First-principles data

formula & symmetry & system & functional & remark & result \\
\hline
Zn3N2 & Ia-3 & electrons & r²SCAN with spin–orbit coupling & The undoped crystal's own electrons and holes change the coefficient by 10 μV/K or more up to 10¹⁸ per cm³ at 600 K and up to 10¹⁹ at 900 K, and the second set's often at heavier doping and lower temperature too. Those values hang on the gap, and on giving electrons and holes the same relaxation time. r2SCAN usually makes a gap too narrow. HSE06 gives these bands a gap of 0.93 eV & highest power factor over relaxation time (300 K) 0.55 ×10¹⁰ W/(m K² s); highest power factor over relaxation time (600 K) 2.0 ×10¹⁰ W/(m K² s); highest power factor over relaxation time (900 K) 4.3 ×10¹⁰ W/(m K² s) \\
Ge$_{3}$Se$_{2}$S & C2/m & valence-band holes & HSE06 with spin–orbit coupling & - & highest power factor over relaxation time (with a coefficient of at least 100 microvolt per K, 300 K) 3.8 ×10¹⁰ W/(m K² s); highest power factor over relaxation time (with a coefficient of at least 100 microvolt per K, 600 K) 13 ×10¹⁰ W/(m K² s) \\